Simulation summary

CuFeSc₂C (P4/mmm) | r²SCAN | energy above the ground-state hull 78 meV per atom | cohesion energy 5.17 eV/atom | D(E_F) 0.35 per eV per atom | Sommerfeld parameter γ from the bare DOS at E_F 4.10 mJ/(mol K²) | ρ_calc 4.90 g cm⁻³
La2CuSb4 (P-4m2) | r2SCAN+rVV10 | energy above the ground-state hull 6 meV per atom | cohesion energy 4.32 eV/atom | D(E_F) 0.35 per eV per atom | Sommerfeld parameter γ from the bare DOS at E_F 5.74 mJ/(mol K²) | ρ_calc 7.12 g cm⁻³ | ΔE_f with SOC -0.930 eV/atom
amorphous titanium yttrium zirconium oxide (Ti₀.₃₉Y₀.₃₅Zr₀.₂₆O₁.₈₂₅) | r2SCAN+rVV10 (remark: a learned potential made the glass) | vibrational entropy (300 K) 2.27 k_B per atom | zero-point energy per atom 68.5 meV per atom
InZnAgPd (F4̄3m) | r²SCAN | energy above the ground-state hull 84 meV per atom | cohesion energy 2.98 eV/atom | D(E_F) 0.27 per eV per atom | Sommerfeld parameter γ from the bare DOS at E_F 2.52 mJ/(mol K²) | ρ_calc 9.87 g cm⁻³
ordered ScHf₀.₅Zr₀.₅ (R3m) | r²SCAN | energy above the ground-state hull 80 meV per atom | cohesion energy 4.96 eV/atom | D(E_F) 1.22 per eV per atom | Sommerfeld parameter γ from the bare DOS at E_F 5.76 mJ/(mol K²) | ρ_calc 6.33 g cm⁻³ | ΔE_f with SOC 0.065 eV/atom
FeSiP₃O₁₁ (R3̄c) | r2SCAN+U | S_vib(50 K) 13 J/(mol K) | S_vib(100 K) 53 J/(mol K) | S_vib(200 K) 146 J/(mol K) | S_vib(298 K) 230 J/(mol K) | S_vib(600 K) 435 J/(mol K) | S_vib(1000 K) 616 J/(mol K)
Au₄Ag₃Pt (I4/mmm) | r²SCAN | energy above the ground-state hull 18 meV per atom | cohesion energy 3.55 eV/atom | D(E_F) 0.28 per eV per atom | Sommerfeld parameter γ from the bare DOS at E_F 5.36 mJ/(mol K²) | ρ_calc 15.88 g cm⁻³ | ΔE_f with SOC -0.046 eV/atom
Zr₉C₂N₄ (P3̄c1) | r2SCAN, harmonic, at constant volume | harmonic phonon specific heat C_ph at 298 K using the r2SCAN functional 308 J/(mol K)
Ta2MoWN4 (Amm2) | PBEsol+DMFT | γ_el 7.328 mJ/(mol K²)
Bi₂Ba₆NSe (P2₁/c) | r2SCAN+rVV10 | energy above the ground-state hull 102 meV per atom | cohesion energy 3.82 eV/atom | D(E_F) 0.51 per eV per atom | Sommerfeld parameter γ from the bare DOS at E_F 12.0 mJ/(mol K²) | ρ_calc 5.73 g cm⁻³ | ΔE_f with SOC -1.222 eV/atom
Sr2Zn3In (Cm) | r²SCAN | energy above the ground-state hull 16 meV per atom | cohesion energy 2.07 eV/atom | D(E_F) 0.45 per eV per atom | Sommerfeld parameter γ from the bare DOS at E_F 6.42 mJ/(mol K²) | ρ_calc 5.33 g cm⁻³
BaFe₂P₄O₁₄ (C2/c) | r2SCAN+U | heat capacity C_v at 50 K 57 J/(mol K) | heat capacity C_v at 100 K 143 J/(mol K) | heat capacity C_v at 200 K 265 J/(mol K) | heat capacity C_v at 298 K 340 J/(mol K) | heat capacity C_v at 600 K 452 J/(mol K) | heat capacity C_v at 1000 K 494 J/(mol K)